Calculated properties

At the r2SCAN level, orthorhombic ZrTi2Au in Ama2 shows a ΔEf of -0.35 eV/atom. At the r2SCAN+rVV10 level, orthorhombic GaMo3N5 in Pna21 shows a magnetization M of 0.00 μB per atom. At the r2SCAN+U, quasi-harmonic to first order level, monoclinic Li4Cr5Ti3O16 in Cm shows a directionally averaged coefficient of linear thermal expansion αL at 300 K from r2SCAN+U of 9.1 ppm/°C, a mean αL (r²SCAN+U, 300–1000 K) of 11.1 ppm/°C, an average Grüneisen parameter at 300 K (r2SCAN+U) of 1.403 and an isochoric thermal pressure coefficient γV at 300 K from r2SCAN with a Hubbard U correction of 4.26 MPa/K. According to LDA, Hg3PbS3Te in Pmn21 has an atomic volume of 26.0 Å³/atom. At the HSE06 level, rhombohedral Na2InRhCl6 in R3 shows an atomic volume of 26.2 Å³/atom. According to r2SCAN, MgHgS2 in Pmc21 (remark: signs depend on the cell's orientation) has a Pockels coefficient r33 of 6.51 pm/V, a Pockels coefficient r23 of -4.10 pm/V, a Pockels coefficient r51 of -3.94 pm/V, a Pockels coefficient r42 of -2.05 pm/V and a Pockels coefficient r13 of -1.90 pm/V. According to r2SCAN+rVV10 shifted to the HSE06 gap, monoclinic K2YNpSe4 in P2/m has a calculated energy difference ΔE (absorption onset minus band gap) of 0.03 eV, a photon energy at which the direct absorption coefficient reaches 10 μm⁻¹ of 2.35 eV, a linear absorption coefficient (direct transitions, 589 nm) of 6.9 per μm and an ideal PCE at 0.5 μm absorber thickness (direct transitions only) of 28.9 %. According to r2SCAN+rVV10, Cu (001) in contact with Li2CO3 (001) (remark: this method failed a lab check: a work of adhesion's change between two substrates) has a separation work of 0.46 J/m^2, a work of adhesion Wad (at most 2γ_metal) of 0.46 J/m^2 and a contact angle (CA) of 141 degrees.